When the delafossite AgScO₂ (011̄2) surface (R3̄m) is calculated with DFT (r2SCAN), the surface energy is 0.85 J/m^2.

When the (10-10) surface of Cs6K7 (P63/mmc) is calculated with r²SCAN+rVV10, the surface energy is 0.12 J/m^2.

We ran r²SCAN+rVV10 on the Cd₂In₆Sn₂AsP₉ (011) surface (C2) (remark: may be polar) and found that its surface energy is 0.93 J/m^2.

When the CoNi₂Au₃Sn₆ (100) surface (C2/m) (6.3 Å thick film) is calculated with MACE-MPA-0 (machine-learned potential), the surface energy is 0.91 J/m^2.

We ran SevenNet-0 (machine-learned potential) on the (110) surface of Rb2PdF3Br (Amm2) (5.4 Å film) (remark: doubtful: the cells may differ in a second way, such as a distortion that only some of them made, so their differences needn't come from the stated change) and found that its surface energy is 0.22 J/m^2.

When the dizirconium carbide (011̄2) surface (P3̄m1) is calculated with DFT (r2SCAN), the surface energy is 1.77 J/m^2.

When the AgCuCdSiSe₄ (230) surface (Pc) is calculated with DFT (r2SCAN) (remark: perhaps lowered by a distortion), the surface energy is 0.24 J/m^2.

We ran DFT (r2SCAN) on the (101) surface of Ca3Au3In (Pnma) (ending in 2 Au over Au) and found that its surface energy is 0.84 J/m^2.

When the CaPoO₃ (011̄2) surface (R3c) is calculated with DFT (r2SCAN), the surface energy is 0.50 J/m^2.

We ran DFT (r2SCAN) on the HfTi₂O₆ (110) surface (C2/m) (remark: perhaps lowered by a distortion) and found that its surface energy is 0.91 J/m^2.

We ran r²SCAN+rVV10 on the Ag₂CuAsS₄ (101) surface (I4̄2m) and found that its surface energy is 0.45 J/m^2.

We ran DFT (PBEsol) on the CsAcS₂ (112̄0) surface (R3̄m) (4.4 Å thick film) and found that its surface energy is 0.49 J/m^2.

We ran DFT (r2SCAN) on the (130) surface of Sc5Rh2In4 (Pbam) and found that its surface energy is 1.40 J/m^2.

When the Os₄GaSi₃ (001) surface (P4/mmm) is calculated with DFT (PBEsol), the surface energy is 2.04 J/m^2.

When the (103) surface of TiTa2Re2 (I4/mmm) is calculated with DFT (PBEsol), the surface energy is 3.38 J/m^2.

When the scheelite-type calcium molybdate (112) surface (outermost layer O, subsurface O) is calculated with DFT (r2SCAN), the surface energy is 0.63 J/m^2.

We ran DFT (PBEsol) on the CaAl₄ (100) surface (I4/mmm) (4.3 Å thick film) and found that its surface energy is 0.97 J/m^2.

When the (010) surface of Y2RhSi2 (C2/m) (ending in Y2RhSi2 over Y2RhSi2) is calculated with DFT (r2SCAN), the surface energy is 1.79 J/m^2.

When the (0001) surface of ZnMoN2 (P63/mmc) is calculated with DFT (r2SCAN) (remark: may be polar), the surface energy is 2.28 J/m^2.

We ran DFT (r2SCAN) on the (111) surface of Ru2FeSi (Fm-3m) (ending in half a plane of Si over Ru) and found that its surface energy is 2.96 J/m^2.

We ran r²SCAN+rVV10 on the Cs₂InAsTe (011) surface (Ima2) and found that its surface energy is 0.23 J/m^2.

When the (101) surface of SrPdGa3 (Cmcm) is calculated with DFT (r2SCAN), the surface energy is 1.03 J/m^2.

When the HfZr₄O (001) surface (C2/c) is calculated with DFT (r2SCAN), the surface energy is 2.07 J/m^2.

We ran DFT (r2SCAN) on the Sc₇C₅ (101) surface (C2/m) (outermost layer Sc, subsurface Sc and Sc) and found that its surface energy is 0.94 J/m^2.

We ran DFT (r2SCAN) on the YCo₂B₂ (103) surface (I4/mmm) (nonmagnetic calculation) and found that its surface energy is 2.23 J/m^2.

We ran DFT (r2SCAN) on the ZnCr₅S₆ (213̄1) surface (P3̄1m) (remark: perhaps lowered by a distortion) and found that its surface energy is 0.57 J/m^2.

When the Ba₄Re₆O₁₉ (321) surface (I23) is calculated with DFT (r2SCAN), the surface energy is 1.06 J/m^2.

We ran DFT (r2SCAN) on the Sr₃Ni₄Ge₄ (017) surface (Immm) (outermost layer Ni, subsurface Ni and Ge) and found that its surface energy is 0.85 J/m^2.

We ran SG4 on the ZrMo₄ (100) surface (I4/m) (3.6 Å thick film) (remark: doubtful: it includes the strain energy of another functional's geometry) and found that its surface energy is 2.97 J/m^2.

When the (100) surface of BeB2C2 (Pbcn) is calculated with DFT (r2SCAN) (remark: may be polar), the surface energy is 1.85 J/m^2.

We ran DFT (PBEsol) on the (001) surface of NbRuP (Pnma) (7.1 Å film) and found that its surface energy is 2.91 J/m^2.

When the Fe₈NiRh₃ (103) surface (P4/mmm) is calculated with DFT (r2SCAN), the surface energy is 2.43 J/m^2.